Calculations on Cs4Mg7In2Sn2Sb12 (P23) with r²SCAN+rVV10 yield a magnetic moment of 0.00 μB per formula unit. With DFT-r2SCAN, we obtain for Hf7SiO16 (P1) a magnetic moment of 0.00 μB per formula unit. Calculations on CoPtCuAl3 (P4mm, No. 99) with DFT-PBEsol yield a magnetic moment of 0.49 μB per formula unit. Calculations on Zr2VS4Te2 (Cm, No. 8) with r²SCAN+D3(BJ) (remark: another spin order may be lower) yield a magnetic moment of 1.34 μB per formula unit.